DFT results

- Pd3Te4 in Fd-3m: r2SCAN unit cell volume (56 atoms) 1421 Å³, volume per atom 25.38 Å³
- HfSi in C2/c: PBEsol unit cell volume 133.0 Å³, number of formula units Z 4
- Ta5W4Zn in P4/mmm: SevenNet-l3i5 (machine-learned potential) cell volume V (10 atoms) 169.0 Å³
- Ga3AlAs4 in Pmm2: GFN1-xTB (tight binding) volume of the unit cell 187.3 Å³, number of formula units Z 1, volume per atom 23.41 Å³